Calculated properties

## Sc3MgN (Pm-3m)
DFT-r2SCAN results
unit cell volume: 91.85 Å³
number of atoms in the cell: 5
volume per atom: 18.37 Å³

## Sn₃Cd₃Mg₂O₈ (#5)
DFT-PBEsol results
cell volume V: 471.3 Å³
number of formula units Z: 2

## CoFeSi (#62)
DFT-r2SCAN results
unit-cell volume: 132.5 Å³
number of formula units Z: 4

## Al₅RhCa (#123)
SevenNet-l3i5 (machine-learned potential) results
unit-cell volume (Z = 1): 130.1 Å³